DFT results

r²SCAN+rVV10 with HSE06 band edges run on Sr2TbAlSe5 [Cmc21], Mg on Al's site, in the growth that favours it most finished: formation energy with Fermi level at valence band top (charge +1) = 0.43 eV, formation energy with Fermi level at valence band top (charge 0) = 0.75 eV, formation energy with Fermi level at valence band top (charge -1) = 1.31 eV
r²SCAN+rVV10 with HSE06 band edges run on AsS [Pbcn], Br at the S position (Br_S), 8d (0.13, 0.12, 0.45), at the defect's most favourable chemical potentials finished: formation energy with Fermi level at valence band top (charge +1) = 0.52 eV, formation energy with Fermi level at valence band top (charge 0) = 1.44 eV, formation energy with Fermi level at valence band top (charge -1) = 2.64 eV